Calculated properties

We ran DFT (r2SCAN) on CsY(SeO4)2 [P-3] and found that its field gradient Vzz (Se) is -6.30 ×10²¹ V/m² and its field gradient's asymmetry (Se) is 0.00. When Pr2TiO5 [Pnma] is calculated with DFT (r2SCAN), the field gradient Vzz (Ti) is -5.37 ×10²¹ V/m², the field gradient's asymmetry (Ti) is 0.30, the quadrupole coupling size (Ti) is 32.1 MHz and the highest NQR line (Ti) is 6.81 MHz. We ran DFT (r2SCAN) on Mg2Ni2AuZn5 [P4/mbm] and found that its field gradient Vzz (Mg) is -2.46 ×10²¹ V/m², its field gradient's asymmetry (Mg) is 0.20, its quadrupole coupling size (Mg) is 11.8 MHz, its highest NQR line (Mg) is 3.52 MHz and its field gradient's asymmetry (Ni) is 1. When YBiGeO5 [Pbca] is calculated with DFT (r2SCAN), the field gradient Vzz (Ge) is -3.50 ×10²¹ V/m², the field gradient's asymmetry (Ge) is 0.87, the quadrupole coupling size (Ge) is 16.6 MHz and the highest NQR line (Ge) is 2.58 MHz. When Rb2K3PuO6 [C2/m] is calculated with r2SCAN+U, the field gradient Vzz (Rb) is 9.93 ×10²¹ V/m², the field gradient's asymmetry (Rb) is 0.12, the quadrupole coupling size (Rb) is 32.1 MHz and the highest NQR line (Rb) is 16.1 MHz. We ran DFT (r2SCAN) on L12 ScPd3 and found that its field gradient Vzz (Sc) is 0.00 ×10²¹ V/m². We ran DFT (r2SCAN) on Ca2AgSi3 [Fddd] and found that its field gradient Vzz (Ag) is 14.5 ×10²¹ V/m² and its field gradient's asymmetry (Ag) is 0.03. When La2AlGe2 [C2/c] is calculated with DFT (r2SCAN), the field gradient Vzz (La) is 3.76 ×10²¹ V/m², the field gradient's asymmetry (La) is 0.89, the quadrupole coupling size (La) is 18.7 MHz, the highest NQR line (La) is 3.68 MHz, the field gradient Vzz (Al) is -1.12 ×10²¹ V/m² and the field gradient's asymmetry (Al) is 0.97. When Ca2AlSi3 [Imm2] is calculated with DFT (r2SCAN), the field gradient Vzz (Al) is 0.86 ×10²¹ V/m², the field gradient's asymmetry (Al) is 0.54, the quadrupole coupling size (Al) is 3.06 MHz and the highest NQR line (Al) is 0.875 MHz. We ran r2SCAN+U on BaLa2CrO5 [Immm] and found that its field gradient Vzz (Ba) is -7.35 ×10²¹ V/m², its field gradient's asymmetry (Ba) is 0.73, its quadrupole coupling size (Ba) is 42.0 MHz, its highest NQR line (Ba) is 22.7 MHz, its field gradient Vzz (La) is -9.07 ×10²¹ V/m² and its field gradient's asymmetry (La) is 0.84. When YPtSi3 [P2/m] is calculated with DFT (r2SCAN), the field gradient Vzz (Y) is 1.80 ×10²¹ V/m² and the field gradient's asymmetry (Y) is 0.17. When C10H15AuClOP [P-1] is calculated with r2SCAN+rVV10, the field gradient Vzz (Cl) is 12.5 ×10²¹ V/m², the field gradient's asymmetry (Cl) is 0.45, the quadrupole coupling size (Cl) is 24.6 MHz and the highest NQR line (Cl) is 12.7 MHz.